Simulation summary

Q: What does r²SCAN+D4 give for CuHS (space group P2/c)?
A: The volume is 14.2 Å³/atom.

Task: estimate the r²SCAN+rVV10 result for monoclinic AlWO4 (space group No. 12).
Answer: density 7.73 g/cm³, energy above competing phases -30 meV/atom and cohesive energy 6.68 eV/atom
In experiments on it, the density is 7.69 g/cm³ (single crystal).

Task: estimate the DFT-PBEsol result for tetragonal NaP (space group No. 123).
Answer: lowest optical phonon at the zone centre (negative if imaginary) 177.9 cm⁻¹

Q: What does DFT-PBEsol give for β-tin Si (space group I41/amd)?
A: The lowest optical phonon at the zone centre (negative if imaginary) is 119.1 cm⁻¹.

Task: estimate the r²SCAN+U result for cubic Cs2TlCeI6 (space group No. 225).
Answer: theoretical least direct gap 2.06 eV

Q: What does r²SCAN, from the Fermi surface give for HfNi2Si2 (space group I4/mmm)?
A: The mean plasma frequency is 5.52 eV.

Task: estimate the DFT-PBE result for monoclinic Ni2Be3B2 (space group No. 15).
Answer: net magnetic moment 0.00 μB/atom

Task: estimate the DFT (r2SCAN) result for HfAuAl (space group R3m).
Answer: density 11.63 g/cm³, cohesive energy 5.05 eV/atom and states at Fermi level 0.17 per eV per atom

Task: estimate the DFT-PBEsol result for zinc-blende ZnSe (space group No. 216) (P = 1 GPa).
Answer: lattice constant a 5.611 Å, density 5.428 g/cm³, mean distance to the nearest neighbour 2.430 Å, shortest distance from Zn to its first shell of neighbours 2.430 Å, longest distance from Zn to its first shell of neighbours 2.430 Å and change in volume -1.442 %
When ZnSe (F-43m) at ambient pressure is measured, the density is 5.265 g/cm³ (CVD). When ZnSe (zinc blende, F-43m) at ambient pressure is measured, a = 5.667 Å (300 K).

Q: What does PBEsol, harmonic give for cubic PrAg2In (space group No. 225)?
A: The top of the phonon spectrum by PBEsol is 152 cm⁻¹, the frequency of the most imaginary phonon by PBEsol (negative, or 0 if there is none) is 0 cm⁻¹ and the lowest optical phonon at Γ (negative if imaginary) by PBEsol is 88 cm⁻¹.

Task: estimate the DFT-PBEsol result for rhombohedral ZrNbC (space group No. 160).
Answer: formation energy -0.57 eV/atom

Q: What does isotropic Eliashberg theory in PBEsol give for orthorhombic BaMo2P2 (space group No. 71)?
A: The superconducting temperature by isotropic Eliashberg theory is 0.0 K.

Task: estimate the r²SCAN+rVV10 result for monoclinic Ag2AuSbTe3 (space group No. 9).
Answer: formation energy -0.06 eV/atom

Q: What does PET-OMat-S+D3(BJ) (machine-learned potential) give for a sheet of BiSbSe3 (two layers, turned 180°, Se over Se)?
A: The binding energy of the two layers is 0.184 J/m².

Task: estimate the DFT (r2SCAN) result for rhombohedral Ti2Be17 (space group No. 166).
Answer: net magnetic moment 0.00 μB/atom

Task: estimate the hybrid DFT (HSE06) result for orthorhombic Cu2GeTe3 (space group No. 44).
Answer: net magnetic moment 0.00 μB/atom

Q: What does DFT (r2SCAN) give for cubic Ti2FeCo3Si2 (space group No. 224)?
A: The largest atomic moment is 1.04 μB, the magnetisation is 0.38 T, the size of the spin polarisation at Fermi level is 100 % and the lead of parallel spins over the best other order is 6 meV per magnetic atom.

Task: estimate the DFT (LDA) result for cubic Li2CuPb (space group No. 216).
Answer: density of states within about 0.2 eV of the Fermi level 0.248 states/eV per atom, mean Fermi velocity 10.47 10⁵ m/s, shear modulus (Hill average) 33.14 GPa, Young's modulus (Hill average) 83.86 GPa, elastic constant C11 80.15 GPa and elastic constant C12 49.22 GPa

Q: What does DFT (r2SCAN) give for rhombohedral PdAu3Sb2 (space group No. 166)?
A: The shear modulus is 13 GPa and the Young's modulus is 35 GPa.

Q: What does DFT-PBE give for trigonal Y2CF2 (space group No. 164)?
A: The net magnetic moment is 0.00 μB/atom.

Q: What does r²SCAN+rVV10 give for rhombohedral Sr3ThAs2Te2 (space group No. 166)?
A: The formation energy is -1.80 eV/atom.

Q: What does r²SCAN+rVV10 give for tetragonal RbTlCl2 (space group No. 123)?
A: The formation energy is -1.75 eV/atom.

Q: What does PBEsol+DMFT at 600 K give for tetragonal BaMn2N2 (space group No. 139) (double counting: following, kelvin: 600)?
A: The magnetic ions' share of the states at the poorer edge of the gap by DMFT, taken as 0 if there is no gap or a wide band sets it is 61 %.

Q: What does hybrid DFT (HSE06) give for tetragonal RbMg4Sb3 (space group No. 123)?
A: The theoretical least direct gap is 1.60 eV.